We ran PET-OMAD-S (machine-learned potential) on tetragonal CuNb₂Sb₃ in P4̄m2 and found that its frequency of the lowest Γ-point optical mode (negative values denote imaginary frequencies) is 88.60 cm-1, its coefficient of linear expansion at 300 K averaged over the three principal axes is 8.973 ppm/°C, its Grüneisen γ(300 K) is 1.655, its isobaric heat capacity C_p at T = 300 K is 144.18 J/(mol K) and its standard entropy at 298.15 K is 204.66 J/(mol K).
We ran PET-OMAD-S (machine-learned potential) on tetragonal Cd₂AgAlTe₄ in I4̄2m and found that its frequency of the lowest Γ-point optical mode (negative values denote imaginary frequencies) is 36.91 cm-1, its coefficient of linear expansion at 300 K averaged over the three principal axes is 3.747 ppm/°C, its Grüneisen γ(300 K) is 0.401, its isobaric heat capacity C_p at T = 300 K is 192.08 J/(mol K) and its standard entropy at 298.15 K is 354.08 J/(mol K).
We ran PET-OMAD-S (machine-learned potential) on cubic Cu₂P in Fm3̄m and found that its frequency of the lowest Γ-point optical mode (negative values denote imaginary frequencies) is 150.5 cm-1, its coefficient of linear expansion at 300 K averaged over the three principal axes is 14.94 ppm/°C, its Grüneisen γ(300 K) is 1.964, its isobaric heat capacity C_p at T = 300 K is 70.92 J/(mol K) and its standard entropy at 298.15 K is 95.10 J/(mol K).
We ran GGA-PBEsol on orthorhombic ordered Sc₀.₅In₀.₂₅Al₀.₂₅N in Cmmm and found that its frequency of the lowest Γ-point optical mode (negative values denote imaginary frequencies) is 137.2 cm-1, its coefficient of linear expansion at 300 K averaged over the three principal axes is 9.277 ppm/°C, its Grüneisen γ(300 K) is 1.965, its isobaric heat capacity C_p at T = 300 K is 39.32 J/(mol K) and its standard entropy at 298.15 K is 34.82 J/(mol K).
When Ni2CuIn in P4/mmm is calculated with PET-OMAD-S (machine-learned potential), the frequency of the lowest Γ-point optical mode (negative values denote imaginary frequencies) is 125.3 cm-1, the coefficient of linear expansion at 300 K averaged over the three principal axes is 12.66 ppm/°C, the Grüneisen γ(300 K) is 1.936, the isobaric heat capacity C_p at T = 300 K is 96.36 J/(mol K) and the standard entropy at 298.15 K is 132.36 J/(mol K).
We ran GGA-PBEsol on rhombohedral SbInTe₂ in R3̄m and found that its frequency of the lowest Γ-point optical mode (negative values denote imaginary frequencies) is 54.19 cm-1, its coefficient of linear expansion at 300 K averaged over the three principal axes is 18.87 ppm/°C, its Grüneisen γ(300 K) is 1.714, its isobaric heat capacity C_p at T = 300 K is 101.24 J/(mol K) and its standard entropy at 298.15 K is 199.64 J/(mol K).
We ran GGA-PBEsol on orthorhombic HfSnGe₂O₈ in Cmmm and found that its frequency of the lowest Γ-point optical mode (negative values denote imaginary frequencies) is 87.85 cm-1, its average high-frequency dielectric constant is 4.614, its coefficient of linear expansion at 300 K averaged over the three principal axes is 4.266 ppm/°C, its Grüneisen γ(300 K) is 0.985, its isobaric heat capacity C_p at T = 300 K is 223.0 J/(mol K) and its standard entropy at 298.15 K is 206.3 J/(mol K).
We ran r²SCAN on cubic IrSbTe in P2₁3 and found that its frequency of the lowest Γ-point optical mode (negative values denote imaginary frequencies) is 95.13 cm-1, its coefficient of linear expansion at 300 K averaged over the three principal axes is 6.581 ppm/°C, its Grüneisen γ(300 K) is 1.502, its isobaric heat capacity C_p at T = 300 K is 71.88 J/(mol K) and its standard entropy at 298.15 K is 102.51 J/(mol K).
When CaAl2La in Fm-3m is calculated with PET-OMAD-S (machine-learned potential), the frequency of the lowest Γ-point optical mode (negative values denote imaginary frequencies) is 159.4 cm-1, the coefficient of linear expansion at 300 K averaged over the three principal axes is 14.59 ppm/°C, the Grüneisen γ(300 K) is 1.328, the isobaric heat capacity C_p at T = 300 K is 96.48 J/(mol K) and the standard entropy at 298.15 K is 145.16 J/(mol K).
When cubic PdIn₂ in Fm3̄m is calculated with PET-OMAD-S (machine-learned potential), the frequency of the lowest Γ-point optical mode (negative values denote imaginary frequencies) is 127.3 cm-1, the coefficient of linear expansion at 300 K averaged over the three principal axes is 18.66 ppm/°C, the Grüneisen γ(300 K) is 2.432, the isobaric heat capacity C_p at T = 300 K is 75.84 J/(mol K) and the standard entropy at 298.15 K is 128.85 J/(mol K).
When orthorhombic Ge₂N₂O in Cmc2₁ is calculated with GGA-PBEsol, the frequency of the lowest Γ-point optical mode (negative values denote imaginary frequencies) is 136.3 cm-1, the coefficient of linear expansion at 300 K averaged over the three principal axes is 3.920 ppm/°C, the Grüneisen γ(300 K) is 0.452, the isobaric heat capacity C_p at T = 300 K is 85.20 J/(mol K) and the standard entropy at 298.15 K is 84.00 J/(mol K).
We ran r²SCAN on tetragonal PdAu₂In in P4/mmm and found that its frequency of the lowest Γ-point optical mode (negative values denote imaginary frequencies) is 70.36 cm-1, its coefficient of linear expansion at 300 K averaged over the three principal axes is 18.59 ppm/°C, its Grüneisen γ(300 K) is 3.407, its isobaric heat capacity C_p at T = 300 K is 104.64 J/(mol K) and its standard entropy at 298.15 K is 190.36 J/(mol K).